Calculated properties

- NaPS$_2$ (Cc, No. 9): HSE06 unit cell volume (Z = 4) 377.3 Å³
- zinc oxide (ZnO) (P6$_3$mc, No. 186): HSE06 unit cell volume 238.7 Å³, number of formula units Z 10, volume per atom 11.93 Å³
- CaYRu$_4$ intermetallic (F$\bar{4}$3m, No. 216): r²SCAN conventional cell volume (Z = 4) 428.6 Å³
- hafnium tungsten boride (HfW$_2$B$_6$) (P6$_3$/mmc, No. 194): r²SCAN cell volume (18 atoms) 168.7 Å³
- Al8AsP3Sb4 (I-4m2): PBE unit-cell volume 822.0 Å³, number of formula units Z 2
- WC-type HfS: r²SCAN cell volume (2 atoms) 34.20 Å³, volume per atom 17.10 Å³
- TaVCr intermetallic (Cmcm, No. 63): PBEsol unit-cell volume (Z = 8) 337.2 Å³
- Ta$_2$V$_3$Cu intermetallic (R$\bar{3}$m, No. 166): PET-OMat-S (machine-learned potential) volume of the conventional unit cell (hexagonal axes, Z = 3) 266.2 Å³
- rutile TiO$_2$: WC unit cell volume (Z = 2) 62.29 Å³
- lanthanum palladium silver germanide (La$_2$PdAgGe$_2$) (P$\bar{6}$m2, No. 187): PBEsol unit cell volume 137.3 Å³, number of formula units Z 1
- In$_3$GaSe$_2$S$_2$ (R3m, No. 160): r2SCAN+rVV10 unit-cell volume (hexagonal axes) 638.6 Å³, number of atoms in the cell 24
- copper platinum vanadium oxide (CuPt$_2$VO$_7$) (P$\bar{1}$, No. 2): r2SCAN+U unit-cell volume 234.5 Å³, number of formula units Z 2
- dysprosium oxide (Dy$_2$O$_3$) (Ia$\bar{3}$, No. 206): r²SCAN unit cell volume 1190 Å³, number of formula units Z 16, volume per atom 14.87 Å³
- Pb$_3$C$_2$Ge (P6$_3$mc, No. 186): PET-OMat-S (machine-learned potential) unit cell volume (Z = 2) 282.5 Å³, volume per atom 23.54 Å³
- LiGdHg$_7$Cd$_7$Te$_8$Se$_8$ (P1, No. 1): r2SCAN+rVV10 volume of the unit cell (32 atoms) 1008 Å³
- ruthenium niobium oxide (RuNbO$_4$) (I4$_1$md, No. 109): r²SCAN conventional cell volume 268.1 Å³, number of formula units Z 4
- NaIF2 (R-3m): PBE+D3(BJ) unit-cell volume (hexagonal axes) 264.9 Å³, number of atoms in the cell 12, volume per atom 22.07 Å³
- HfSiC2 (Pmc21): r²SCAN cell volume (Z = 2) 101.4 Å³, volume per atom 12.67 Å³
- GdLaSiP$_9$ (P2$_1$/m, No. 11): PBE+U volume of the unit cell (24 atoms) 511.4 Å³, volume per atom 21.31 Å³
- CsPbBr$_2$I (P4/mmm, No. 123): PBE+D3 unit-cell volume 225.8 Å³, number of formula units Z 1, volume per atom 45.17 Å³
- AuCuIn$_2$ intermetallic (P3m1, No. 156): PBEsol cell volume V (Z = 1) 77.63 Å³
- CePtIn$_4$ intermetallic (Cmcm, No. 63): r²SCAN unit cell volume 571.9 Å³, number of atoms in the cell 24, volume per atom 23.83 Å³
- AlGa$_3$P$_2$Sb$_2$ (C2, No. 5): PBEsol conventional cell volume (16 atoms) 384.3 Å³
- MoPd$_3$Zn$_2$ intermetallic (P4/mmm, No. 123): GAM conventional cell volume 90.26 Å³, number of formula units Z 1
- Ti3Mo (Imma): HSE06 unit-cell volume (Z = 4) 263.5 Å³
- BeZnSTe (Cm, No. 8): r²SCAN conventional cell volume 333.1 Å³, number of atoms in the cell 16
- Ni(UO$_2$)$_2$(PO$_4$)$_2$·12H$_2$O (P$\bar{1}$, No. 2): r2SCAN+U+rVV10 volume of the unit cell 514.1 Å³, number of formula units Z 1
- NaTa3O8 (Ibam): r²SCAN volume of the unit cell (Z = 4) 529.9 Å³
- yttrium indium aluminum arsenide (YIn$_2$AlAs$_4$) (I4/mmm, No. 139): PET-MAD-S 1.6 (machine-learned potential) cell volume 362.1 Å³, number of atoms in the cell 16
- cesium thorium iridium germanide (CsThIr$_4$Ge$_4$) (P4/nmm, No. 129): r²SCAN cell volume V 437.4 Å³, number of formula units Z 2, volume per atom 21.87 Å³
- MgMnSb2 (P4/nmm): PET-OMat-S (machine-learned potential) conventional cell volume (8 atoms) 176.7 Å³, volume per atom 22.09 Å³
- La$_4$Ni$_3$Ir intermetallic (Pm, No. 6): PET-OMat-S (machine-learned potential) volume of the unit cell (Z = 1) 220.0 Å³